Calculations on trigonal KRbZrF₆ (potassium rubidium zirconium fluoride) in P3̄m1, trigonal with HSE06@PBE yield a calculated band-gap energy of 9.45 eV.
With WC, we obtain for rhombohedral MoSiC₂ in R3m, rhombohedral a calculated band-gap energy of 0.00 eV.
With r²SCAN, we obtain for orthorhombic NaGdTi₂O₆ (sodium gadolinium titanium oxide) in Pmn2₁, orthorhombic a calculated band-gap energy of 2.84 eV.
Calculations on ZrTiN2 in P4/mmm (1 + 1 superlattice) with GGA-PBEsol yield a calculated band-gap energy of 0.00 eV.